Computed values

formula  symmetry  theory  result
Sm2Pd2Pb  P4/mbm  r2SCAN  superconducting gap with the 4f electrons treated as nonmagnetic 0.029 meV; London magnetic penetration depth with 4f moments neglected 58 nm; SC coherence length (4f electrons treated as nonmagnetic) 2800 nm; Sommerfeld constant γ including the electron-phonon factor (1 + λ) 8.2 mJ/(K² mol of formula units); DOS at E_F summed over both spin channels 0.49 per eV per atom; plasma energy ħω_p 4.0 eV
ErGa3  Pm-3m  r2SCAN  superconducting gap with the 4f electrons treated as nonmagnetic 0.49 meV; pairing gap spread in the absence of 4f magnetic moments 27 %; London magnetic penetration depth with 4f moments neglected 35 nm; SC coherence length (4f electrons treated as nonmagnetic) 240 nm; Sommerfeld constant γ including the electron-phonon factor (1 + λ) 6.9 mJ/(K² mol of formula units); DOS at E_F summed over both spin channels 0.44 per eV per atom